Calculated properties

* Co2ScO6 (P-31m), fixed Co2BiO6 cell: PBEsol+DMFT linear specific heat coefficient γ 74.907 mJ/(mol K²)
* NbSi2C3 (Imm2): PBEsol+DMFT linear specific heat coefficient γ 6.282 mJ/(mol K²)